DFT results

Q: What does r2SCAN+rVV10 give for Cmcm HfTe5(010) on Fm-3m Mg2Si(111) (remark: this method failed a lab check: work of separation)?
A: The work of separation is 0.36 J/m².

Q: What does r2SCAN+rVV10 give for a HfO2(110) (Pca21)/trigonal Ba3MgNb2O9(11-20) junction?
A: The work of separation is 1.83 J/m², the shortest distance across is 1.98 Å and the interface dipole is -0.476 eV.

Task: estimate the r2SCAN+rVV10 result for a tetragonal ZnGeAs2(101)/tetragonal CdSnP2(101) junction, coincidence cell 3.
Answer: work of separation 1.66 J/m², shortest distance across 2.34 Å and interface dipole 0.17 eV

Task: estimate the r2SCAN+rVV10 result for a cubic HoHg(100)/tetragonal WO3(001) junction (remark: this method failed a lab check: work of separation).
Answer: work of separation 4.25 J/m²

Task: estimate the r2SCAN+rVV10 result for a cubic TiC(100)/tetragonal La2O2Te(103) junction (remark: this method failed a lab check: work of separation).
Answer: work of separation 0.92 J/m²

Q: What does r2SCAN+rVV10 give for P-3m1 Co2AlSi2(01-11) on P-4m2 InGaP2(100) [zincblende (110)] (remark: this method failed a lab check: work of separation)?
A: The work of separation is 1.90 J/m².

Task: estimate the r2SCAN+rVV10 result for a cubic Fe(100)/tetragonal Hf2Si(001) junction.
Answer: work of separation 4.56 J/m², shortest distance across 2.38 Å and contact potential -0.63 eV

Task: estimate the r2SCAN+rVV10 result for a trigonal Ba5Nb4O15(0001)/hexagonal MgMoN2(0001) junction.
Answer: work of separation 2.69 J/m² and shortest distance across 1.99 Å

Task: estimate the r2SCAN+rVV10 result for a cubic ZnS(110)/orthorhombic Ca2Ga2O5(010) junction.
Answer: work of separation 1.28 J/m², shortest distance across 1.96 Å and interface dipole 0.70 eV

Task: estimate the r2SCAN+rVV10 result for an orthorhombic Sb2Se3(101)/cubic MgO(100) junction.
Answer: work of separation 0.27 J/m², shortest distance across 2.88 Å and interface dipole 0.07 eV

Task: estimate the r2SCAN+rVV10 result for a cubic CaO(100)/tetragonal SnO2(100) junction.
Answer: work of separation 0.525 J/m², shortest distance across 2.61 Å and interface dipole -1.54 eV

Task: estimate the r2SCAN+rVV10 result for P4/nmm LaSF(001) on I41/a BaMoO4(001).
Answer: work of separation 0.95 J/m², shortest distance across 2.57 Å and interface dipole 1.16 eV

Q: What does r2SCAN+rVV10 give for a tetragonal Cr5B3(001)/cubic TiIr3(100) junction?
A: The work of separation is 6.97 J/m², the shortest distance across is 2.43 Å and the contact potential is -0.75 eV.

Task: estimate the r2SCAN+rVV10 result for Fm-3m SrF2(110) on Pm-3m SrZrO3(100), fit 4.
Answer: work of separation 1.00 J/m², shortest distance across 2.29 Å and interface dipole -1.19 eV

Task: estimate the r2SCAN+rVV10 result for an orthorhombic KO(110)/6H SiC(10-10) junction.
Answer: work of separation 1.64 J/m², shortest distance across 1.73 Å and interface dipole -3.95 eV

Q: What does r2SCAN+rVV10 give for a cubic ThTe(100)/cubic PbSe(100) junction (remark: this method failed a lab check: work of separation)?
A: The work of separation is 2.43 J/m².